1. orthorhombic Li5CeTe4 (Immm): DFT-HSE06 theoretical minimum direct band gap 2.23 eV
2. rhombohedral SrBiFeTiO6 (R3): DFT-HSE06 theoretical minimum direct band gap 3.67 eV
3. monoclinic Na2Zn3(SeO3)4 (C2/c), on the r2SCAN structure: LC-ωPBE theoretical minimum direct band gap 10.71 eV
4. NiCo(PO4)2 (P21/m): DFT-HSE06 theoretical minimum direct band gap 1.63 eV
5. tetragonal YCuS2 (I-42d): DFT-HSE06 theoretical minimum direct band gap 2.61 eV
6. monoclinic VSeBr (C2/m): r²SCAN+rVV10 theoretical minimum direct band gap 0.70 eV
7. orthorhombic Y2GeO5 (Pnma): DFT-HSE06 theoretical minimum direct band gap 5.79 eV, theoretical band gap with SOC 5.41 eV
8. rhombohedral YScIn2O6 (R3): DFT-HSE06 theoretical minimum direct band gap 4.32 eV, theoretical band gap with SOC 4.31 eV
9. monoclinic C4H6O2N2 (Pc): DFT-HSE06 theoretical minimum direct band gap 6.76 eV, theoretical band gap with SOC 6.48 eV
10. rhombohedral La2MgNiO6 (R-3): r²SCAN+U theoretical minimum direct band gap 1.80 eV
11. trigonal Ba3CaSn2O6 (P-3m1): DFT-HSE06 theoretical minimum direct band gap 2.88 eV, theoretical band gap with SOC 2.57 eV, theoretical direct gap Eg,dir with spin-orbit coupling included 2.85 eV
12. triclinic InCrSbF6 (P1): DFT-HSE06 theoretical minimum direct band gap 3.59 eV, theoretical band gap with SOC 3.34 eV
13. triclinic Mg7Be5Si6O24 (P1): DFT-HSE06 theoretical minimum direct band gap 6.76 eV
14. MgZnSeS (P3m1): DFT-HSE06 theoretical minimum direct band gap 3.09 eV, theoretical band gap with SOC 2.96 eV, theoretical direct gap Eg,dir with spin-orbit coupling included 2.96 eV
15. monoclinic CsKTe5 (Cm): DFT-HSE06 theoretical minimum direct band gap 1.14 eV, theoretical band gap with SOC 0.78 eV, theoretical direct gap Eg,dir with spin-orbit coupling included 1.07 eV
16. monoclinic CaWO4 (P2_1/c): DFT-HSE06 theoretical minimum direct band gap 2.54 eV, theoretical band gap with SOC 2.53 eV, theoretical direct gap Eg,dir with spin-orbit coupling included 2.53 eV
17. triclinic Na2Mn3O7 (P-1): r²SCAN+U theoretical minimum direct band gap 2.12 eV
18. orthorhombic BaPbO3: DFT-r2SCAN theoretical minimum direct band gap 0.29 eV
19. YOsO4 (P-1): DFT-HSE06 theoretical minimum direct band gap 2.22 eV, density 7.85 g/cm3, energy above the convex hull of competing phases -33 meV per atom
20. rhombohedral MgGa2Te4 (R-3m): r²SCAN+rVV10 theoretical minimum direct band gap 0.29 eV, theoretical band gap with SOC 0.00 eV
21. RbAsBr4 (Cmcm): DFT-HSE06 theoretical minimum direct band gap 1.11 eV, theoretical band gap with SOC 1.01 eV
22. SrAg2CuF6 (P21/c): DFT-r2SCAN theoretical minimum direct band gap 1.48 eV
23. Sr2ScGaO5 (Ima2): DFT-HSE06 theoretical minimum direct band gap 4.48 eV, theoretical band gap with SOC 4.48 eV
24. MnIn2O4 (Fd-3m): r²SCAN+U theoretical minimum direct band gap 1.51 eV, theoretical band gap with SOC 1.51 eV
25. Ca4MgTe5 (R-3m): r²SCAN+rVV10 theoretical minimum direct band gap 2.79 eV
26. monoclinic LiSrLuS3 (C2/m): DFT-HSE06 theoretical minimum direct band gap 2.87 eV, theoretical band gap with SOC 2.64 eV
27. triclinic AmCl5 (P-1): DFT-HSE06 theoretical minimum direct band gap 2.81 eV
28. cubic SrTiO3 (Pm-3m): r²SCAN+U+rVV10 theoretical minimum direct band gap 2.83 eV; vs measured: smallest direct gap 3.75 eV (cubic perovskite)
29. monoclinic C12H12BrP (C2/m): DFT-HSE06 theoretical minimum direct band gap 3.98 eV, theoretical band gap with SOC 3.91 eV
30. monoclinic Co2Mn3S8 (C2/m): DFT-HSE06 theoretical minimum direct band gap 1.22 eV
31. La3BeVS7 (P63): DFT-HSE06 theoretical minimum direct band gap 1.21 eV
32. Sr2CuNSe (P4/mmm): DFT-HSE06 theoretical minimum direct band gap 1.65 eV, theoretical band gap with SOC 0.97 eV